r²SCAN run on InHfSbO₆ in No. 163 finished: vibrational free energy (50 K) = 68 meV/atom, vibrational free energy (100 K) = 67 meV/atom, vibrational free energy (200 K) = 58 meV/atom, vibrational free energy (298 K) = 42 meV/atom, vibrational free energy (600 K) = -43 meV/atom, vibrational free energy (1000 K) = -210 meV/atom
r²SCAN run on CaAu₂O₄ in No. 88 finished: vibrational free energy (50 K) = 62 meV/atom, vibrational free energy (100 K) = 61 meV/atom, vibrational free energy (200 K) = 50 meV/atom, vibrational free energy (298 K) = 32 meV/atom, vibrational free energy (600 K) = -61 meV/atom, vibrational free energy (1000 K) = -240 meV/atom